Simulation summary

GeSb (space group No. 12), at a temperature of 600 K by r²SCAN+rVV10 → median speed of heat-carrying phonons along the highest-κ direction 1.5 km s⁻¹, median lifetime of heat-carrying phonons along the direction of highest thermal conductivity 15 ps